Calculated properties

Q: What does HSE06 hybrid DFT give for BaCeHfO6Sr (space group P-1, #2)?
A: The computed minimum direct energy gap is 4.24 eV and the computed band gap with SOC is 4.14 eV.

Task: estimate the r2SCAN with spin–orbit coupling result for AlAuS2 (space group C2/c, #15).
Answer: spin-orbit-induced spin splitting in the valence band 0.00 meV, valence-band linear Rashba/Dresselhaus spin-splitting coefficient 0.00 eV Å, conduction-band spin splitting Δc 0.00 meV and spin-splitting parameter α of the conduction band 0.00 eV Å

Q: What does HSE06 hybrid DFT give for NbSbO4 (space group Pna21)?
A: The computed minimum direct energy gap is 3.82 eV, the computed band gap with SOC is 3.71 eV and the computed minimum direct band gap with spin-orbit coupling is 3.81 eV.
Experiment gives it a band gap of 3.1 eV (powder) and a band gap of 3.12 eV (powder).

Task: estimate the HSE06 hybrid DFT result for GaNa3O5Si (space group Pna21, #33).
Answer: computed electronic band gap 4.70 eV